According to DFT (r2SCAN), Cd2Zn3S2Se3 (Imm2) (-2.25% uniaxial strain along [010]) has a lowest zone-center optical phonon frequency (negative if imaginary) of 32.44 cm⁻¹, an ε∞ (isotropic average) of 6.142 and a long-wavelength index of refraction (isotropic average) of 2.478. According to MACE-MPA-0+D3(BJ) (machine-learned potential), Sn₂O₃ (C2/m) (-1% biaxial strain in the (001) plane) has a lowest zone-center optical phonon frequency (negative if imaginary) of 65.01 cm⁻¹. At the DFT-PBEsol level, RhPt₂Sn₂ (P3̄m1) shows a lowest zone-center optical phonon frequency (negative if imaginary) of 44.69 cm⁻¹. At the SevenNet-l3i5 (machine-learned potential) level, HfTaIr₂ (Pm) shows a lowest zone-center optical phonon frequency (negative if imaginary) of 60.79 cm⁻¹. According to DFT (r2SCAN), BaCaCdAs₂ (Cmc2₁) has a lowest zone-center optical phonon frequency (negative if imaginary) of 59.58 cm⁻¹, a directionally averaged lattice thermal conductivity κL at 300 K of 1.927 W m⁻¹ K⁻¹ and a directionally averaged lattice thermal conductivity at 300 K without isotope scattering of 1.937 W m⁻¹ K⁻¹. According to SevenNet-l3i5 (machine-learned potential), MgHgO₂ (C2/c) has a lowest zone-center optical phonon frequency (negative if imaginary) of 44.38 cm⁻¹. At the rev-vdW-DF2 level, PdNiGe (P4/nmm) (+1.5% uniaxial strain along [110]) shows a lowest zone-center optical phonon frequency (negative if imaginary) of 85.70 cm⁻¹. At the DFT (r2SCAN) level, InAsO₄ (I4₁/a) shows a lowest zone-center optical phonon frequency (negative if imaginary) of 125.4 cm⁻¹. At the DFT-PBEsol level, InGa₄PAs₄ (R3m) (+1.5% biaxial strain in the (0001) plane, other dimensions held) shows a lowest zone-center optical phonon frequency (negative if imaginary) of 37.94 cm⁻¹. At the DFT (r2SCAN) level, SrClBr (R3̄m) (+1% biaxial strain in the (11-20) plane, other dimensions held) shows a lowest zone-center optical phonon frequency (negative if imaginary) of 59.05 cm⁻¹, an ε∞ (isotropic average) of 2.901 and a long-wavelength index of refraction (isotropic average) of 1.703. At the MACE-MPA-0 (machine-learned potential) level, HfTiMnRh (P4mm) shows a lowest zone-center optical phonon frequency (negative if imaginary) of 106.8 cm⁻¹. At the PET-OMat-S (machine-learned potential) level, Ti₃Ru (Immm) (on the lattice of Zr3Ru) shows a lowest zone-center optical phonon frequency (negative if imaginary) of 53.16 cm⁻¹. At the optB88-vdW level, TaNiGa (F4̄3m) (+2% biaxial strain in the (001) plane, other dimensions held) shows a lowest zone-center optical phonon frequency (negative if imaginary) of 174.6 cm⁻¹. According to PET-OMat-S (machine-learned potential), ScTaMo₄ (C2/m) has a lowest zone-center optical phonon frequency (negative if imaginary) of 115.7 cm⁻¹. According to hybrid DFT (HSE06), Mn₂CoGa (F4̄3m) (+3.6% biaxial strain in the (001) plane, other dimensions held) (remark: doubtful) has a lowest zone-center optical phonon frequency (negative if imaginary) of 123.3 cm⁻¹. According to DFT-PBEsol, Mn2B2Si (Cmmm) (-2.4% biaxial strain in the (001) plane, other dimensions held) has a lowest zone-center optical phonon frequency (negative if imaginary) of 208.2 cm⁻¹. At the rVV10 level, C₁₈H₁₀F₃NO₆S₄ (P1̄) (at 2 GPa) shows a lowest zone-center optical phonon frequency (negative if imaginary) of 17.56 cm⁻¹. At the DFT-PBEsol level, SrCdSi (I4̄m2) shows a lowest zone-center optical phonon frequency (negative if imaginary) of 76.42 cm⁻¹, a phonon resistivity ρph perpendicular to c at T = 300 K of 53.37 micro-ohm cm, a phonon-induced electrical resistivity in the c direction at 300 K of 94.27 micro-ohm cm, an EPC constant λ of 0.513 and a conduction-electron mean free path at 300 K of 3.899 nm. At the DFT (r2SCAN) level, Mg3ZnSeTe3 (Cm) (+0.75% biaxial strain in the (100) plane) shows a lowest zone-center optical phonon frequency (negative if imaginary) of 43.51 cm⁻¹. At the DFT-PBEsol level, GaAl₄PAs₄ (Imm2) (at 1.5 GPa) shows a lowest zone-center optical phonon frequency (negative if imaginary) of 72.22 cm⁻¹, an ε∞ (isotropic average) of 9.749 and a long-wavelength index of refraction (isotropic average) of 3.122. At the CHGNet 0.3.0 (machine-learned potential) level, CaCu5-type SrPt₅ (+1.2% biaxial strain in the (10-10) plane) shows a lowest zone-center optical phonon frequency (negative if imaginary) of 43.54 cm⁻¹. According to r2SCAN+D3(BJ), Sb₂SnSe₅ (P1) (-2.4% biaxial strain in the (001) plane, other dimensions held) has a lowest zone-center optical phonon frequency (negative if imaginary) of 37.87 cm⁻¹. At the DFT-PBEsol level, NiCu₂In₄ (R3̄m) (+1% biaxial strain in the (0001) plane) shows a lowest zone-center optical phonon frequency (negative if imaginary) of 73.50 cm⁻¹. At the hybrid DFT (HSE06) level, NiAs-type AlP (P63/mmc) shows a lowest zone-center optical phonon frequency (negative if imaginary) of 182.8 cm⁻¹. At the DFT (r2SCAN) level, Ga4AlN2Sb3 (R3m) shows a lowest zone-center optical phonon frequency (negative if imaginary) of 34.93 cm⁻¹. According to PET-OMAD-S (machine-learned potential), LaPtSi₃ (I4mm) (on the lattice of LaPtGe3) has a lowest zone-center optical phonon frequency (negative if imaginary) of 60.98 cm⁻¹. According to r2SCAN+D3(BJ), Ga₄Al₄TeSe₇ (P3m1) (+1% uniaxial strain along [11-20]) has a lowest zone-center optical phonon frequency (negative if imaginary) of 12.73 cm⁻¹. At the PET-OMat-S (machine-learned potential) level, NbW₂Pd₃ (P4/mmm) shows a lowest zone-center optical phonon frequency (negative if imaginary) of 69.55 cm⁻¹. According to DFT (r2SCAN), Sc3In3Ga2N8 (P2/m) (+2.4% biaxial strain in the (010) plane) has a lowest zone-center optical phonon frequency (negative if imaginary) of -94.20 cm⁻¹, an ε∞ (isotropic average) of 8.771 and a long-wavelength index of refraction (isotropic average) of 2.962. According to DFT-PBEsol, CsTlMg₂Sb₂ (P3̄m1) has a lowest zone-center optical phonon frequency (negative if imaginary) of 44.36 cm⁻¹. According to DFT-PBEsol, TaMoW₂ (Fm3̄m) has a lowest zone-center optical phonon frequency (negative if imaginary) of 168.5 cm⁻¹ and a conduction-electron mean free path at 300 K of 18.82 nm. According to DFT-PBEsol, InAl3P4 (Cm) has a lowest zone-center optical phonon frequency (negative if imaginary) of 70.72 cm⁻¹.